ordered AlP0.5Sb0.5 (P3m1), same cell size and shape as Ga2PSb
functional: DFT (PBEsol)
C33: 142.3 GPa
C44: 26.23 GPa
isotropic Poisson ratio (VRH): 0.292
v_L (polycrystal): 5.694 km/s
polycrystalline shear wave velocity: 3.084 km/s
θ_D from the mean sound velocity: 354.4 K

NaScO2 (I-42d)
functional: HISS
lowest zone-center optical phonon frequency (negative if imaginary): 179.1 cm^-1

rambergite (MnS)
functional: r2SCAN meta-GGA
net spin moment: 0.00 μB/atom

Fr2AuCl5 (I4mm)
functional: r²SCAN+rVV10
average QTAIM atomic volume of Fr: 41.3 Å³
average QTAIM atomic volume of Au: 20.5 Å³
average QTAIM atomic volume of Cl: 30.4 Å³

Ac2ReO5 (I4/m)
functional: r2SCAN meta-GGA
first-neighbor distance r(Re–O): 1.93 angstrom
first-neighbor distance r(Ac–O): 2.50 angstrom

Nb8Ta3W (C2/m)
functional: TM
average volume per atom: 17.6 Å³/atom

Rb2SrCd2O4 (C2/m)
functional: DFT-LDA
remark: without LO-TO splitting
maximum zone-center phonon frequency (no LO-TO splitting): 513 cm^-1

perovskite LaLuO3(001) deposited on orthorhombic PbZrO3(100)
functional: r²SCAN+rVV10 with HSE06 band edges
VBO (LaLuO3 relative to PbZrO3): -1.62 eV
CBO (LaLuO3 relative to PbZrO3): 1.40 eV

LiTiSn2O6 (I4/m)
functional: DFT (PBEsol)
average volume per atom: 11.1 Å³/atom

Sc2GeSe4 (Fd-3m)
functional: r²SCAN + spin-orbit coupling
remark: The undoped crystal's own electrons and holes change the coefficient by 10 μV/K or more up to 10¹⁸ per cm³ at 600 K and up to 10¹⁹ at 900 K, and the second set's often at heavier doping and lower temperature too. Those values hang on the gap, and on giving electrons and holes the same relaxation time. r2SCAN usually makes a gap too narrow. HSE06 gives these bands a gap of 1.19 eV
Seebeck coefficient S (undoped, DOS scattering, 600 K): 75 μV K⁻¹
Seebeck coefficient S (undoped, DOS scattering, 900 K): 189 μV K⁻¹

CsMnS3 (P-1), at T = 300 K
functional: r²SCAN+rVV10
median speed of the phonons responsible for heat conduction along the easiest heat-flow direction: 1.3 km/s
median τ of heat-carrying phonons along the κ_max direction: 3.1 ps

Sr7GeN6 (Pbcn), Sr_i, chemical potentials set by the host's decomposition products
functional: r²SCAN with HSE06 band edges
remark: further charges may be stable
formation energy in the +2 charge state with the Fermi level at the valence band maximum: -0.37 eV
formation energy in the +1 charge state with the Fermi level at the valence band maximum: 1.73 eV
formation energy in the 0 charge state with the Fermi level at the valence band maximum: 3.88 eV

MnPtCuZn (F-43m)
functional: r2SCAN meta-GGA
Mn 3d PDOS at E_F (states/eV/Mn atom): 0.33
Pt 5d PDOS at E_F (states/eV/Pt atom): 0.18
Cu 3d PDOS at E_F (states/eV/Cu atom): 0.072
Zn 3d PDOS at E_F (states/eV/Zn atom): 0.006

MnFe2In3O9 (Cmcm)
functional: r²SCAN+U
ΔE_f: -1.87 eV atom⁻¹

chalcopyrite Ga2AsP (I-42d), Ga 2p core level, reference: gallium, in space group 64
functional: r2SCAN meta-GGA
BE relative to the VBM: 1116.58 eV
shift in binding energy: 0.18 eV
initial-state term of the binding energy shift ΔE_B: -0.44 eV
screening correction to the initial-state core-level shift: 0.62 eV

CrTa2O6 (P2_1/c)
functional: r²SCAN+U
energy above hull (E_hull): 22 meV atom⁻¹
density: 8.10 g/cc
formation enthalpy with spin-orbit coupling: -2.909 eV atom⁻¹

Fm-3m NaI(100) on I4/mmm Ca2ZnN2(001)
functional: r²SCAN+rVV10
work per unit area to separate the interface into two free surfaces: 0.316 J m⁻²
shortest film–substrate distance: 2.43 angstrom
interface dipole potential step ΔV: 0.237 eV

PdPtGa (Pnma)
functional: r2SCAN meta-GGA
Pd 4d PDOS at E_F (states/eV/Pd atom): 0.27
Pt 5d PDOS at E_F (states/eV/Pt atom): 0.30
Ga 4s PDOS at E_F (states/eV/Ga atom): 0.070
Ga 4p PDOS at E_F (states/eV/Ga atom): 0.28

Cs2SnTe3 (C2/m)
functional: HSE06 hybrid DFT
net spin moment: 0.00 μB/atom

Rb2Li2NpTe4 (C2/m)
functional: r²SCAN+rVV10
valence-band separation E_v1 − E_v2 within the VBM spin channel: 0.03 eV

SrScZn4 (P6/mmm)
functional: r2SCAN meta-GGA
number of 3d electrons per scandium atom in filled states: 2.4
normalized first moment of the occupied Sc 3d projected density of states about E_F: -1.58 eV
number of 3d electrons per zinc atom in filled states: 10
normalized first moment of the occupied Zn 3d projected density of states about E_F: -7.23 eV

ScZrFeNi (P4mm)
functional: r2SCAN meta-GGA
g(E_F): 0.56 per eV per atom

orthorhombic La2CoO4 (Cmce)
functional: HSE06 hybrid DFT
electronic part of the relative permittivity (ε_el): 4.57
optical index n: 2.14
optical anisotropy Δn: 0.081
normal-incidence reflectance below the band gap: 0.131
electronic polarizability: 12.6 Å³ per formula unit

Na2Ni2USe4 (P-1)
functional: r2SCAN meta-GGA
g(E_F): 0.27 per eV per atom